C1 Dy5 Si3 in P63/mcm; DFT-r2SCAN; Dy 5d PDOS per atom integrated over occupied states: 2.0; Si 3p PDOS per atom integrated over occupied states: 3.1; mean energy of the filled silicon 3p states measured from the Fermi level: -1.75 eV; C 2p PDOS per atom integrated over occupied states: 3.2; mean energy of the filled carbon 2p states measured from the Fermi level: -1.67 eV
Ba1 F10 Zr2 in C2/c, gadolinium substitutional on barium (Gd_{Ba}); r2SCAN with HSE06 band edges (remark: further charges may be stable); ZPL position for hole capture by a center of charge 0: 6.32 eV; lattice relaxation energy for hole capture by the 0 charge state: 1.51 eV; average phonon energy ⟨ħω⟩ for hole trapping at a defect of charge 0: 57 meV; lower bound on the HR factor for hole capture at charge 0: 26.4; classical barrier height E_b for nonradiative h⁺ capture at q = 0: 3.81 eV; vertical emission energy for radiative hole capture by the 0 state: 4.81 eV
Mg2MnSbO6 in P1, at 600 K; r2SCAN+U; phonon thermal conductivity along the a axis: 5.7 W/mK; b-axis lattice thermal conductivity: 5.4 W/mK; c-axis phonon thermal conductivity k_ph: 6.0 W/mK
YMgZn in P63/mmc; DFT-r2SCAN; mean Y Bader volume: 18.3 Å³; mean Mg Bader volume: 11.3 Å³; mean Zn Bader volume: 37.2 Å³
Ir3 O8 Sr2 in C2/m; PBEsol+DMFT at 600 K, paramagnetic; m*/m_band (DMFT): 1.59; γ_DMFT per f.u.: 52.2 mJ/(mol K²); equal-time local moment from DMFT: 1.381 μB; DMFT persistent local moment: 0.47 μB; DMFT bandgap E_g in the PM phase: 0.0 eV
TaVSi2As2 in P4mm, +2.4% biaxial strain in the (110) plane; DFT (LDA); DOS within ~0.2 eV of E_F: 0.256 states/eV per atom; strain energy per atom: 20.90 meV/atom; average in-plane stress (tensile positive): 9.046 GPa
Cu1 Fr5 O2 Te1 in P4/mmm, ε_biax = -2% in the (110) plane; PET-MAD-S 1.6 (machine-learned potential); frequency of the lowest Γ-point optical mode (negative values denote imaginary frequencies): 16.89 cm⁻¹
Ba1 C1 F2 O3 Zn1 in P63/m, chlorine substitutional on oxygen (Cl_{O}); r2SCAN with HSE06 band edges (remark: further charges may be stable); ZPL position for hole capture by a center of charge -1: 4.52 eV; lattice relaxation energy for hole capture by the -1 charge state: 2.10 eV; average phonon energy ⟨ħω⟩ for hole trapping at a defect of charge -1: 62 meV; classical barrier height E_b for nonradiative h⁺ capture at q = -1: 0.70 eV; vertical emission energy for radiative hole capture by the -1 state: 2.42 eV; PL band width W(300 K) for hole capture by the -1 state: 0.93 eV
Au1 Ba1 Ca1 in P21/c; DFT-r2SCAN; unscreened plasma frequency: 2.27 eV; RMS Fermi velocity: 3.27 ×10⁵ m/s; ρ_0λ product: 32.8 ×10⁻¹⁶ Ω m²; ħω_p,min: 2.12 eV; maximum Drude plasma frequency: 2.54 eV; ρλ product along the best axis: 26.4 ×10⁻¹⁶ Ω m²
Ca5Ga2Si in I4/mcm; DFT-r2SCAN; formation energy per atom: -0.45 eV atom⁻¹
Nb6 Sn1 Te1 in Pm-3; DFT-r2SCAN; G-modulus: 84.5 GPa; elastic modulus (E): 219 GPa; Poisson ratio (ν): 0.29; crystal density: 9.05 g/cm^3; hydrostatic bulk modulus: 177 GPa; elastic anisotropy index Aᵁ: 0.26
ZnTe in F-43m, interstitial H; r2SCAN+rVV10 with HSE06 band edges; charge-state transition level (+1/-1) referenced to the VBM: 1.01 eV; charge-state transition level (+1/-1) under the CBM: 1.30 eV
La5 Ru3 Zn2 in I213; DFT-r2SCAN; Zn 3d PDOS per atom integrated over occupied states: 9.9; mean energy of the filled zinc 3d states measured from the Fermi level: -7.13 eV
Mo1 Se4 in P4/mmm; r2SCAN+rVV10; crystal density: 6.32 g/cm^3; energy above the lowest-energy combination of other phases: 312 meV/atom; E_coh: 3.50 eV atom⁻¹; total DOS at the Fermi energy: 0.43 per eV per atom
ferroelectric orthorhombic hafnium dioxide, vacancy-fluorine pair (V_{Hf}–F_{O}); DFT-r2SCAN (remark: F_O–v_Hf(-5) may not be converged; F_O–v_Hf can rearrange into a lower defect); metastable charge-state transition level (-4/-5) referenced to the VBM: 5.17 eV
O12 Sb4 V1 in P1; r2SCAN+U; saturation magnetization: 0.057 T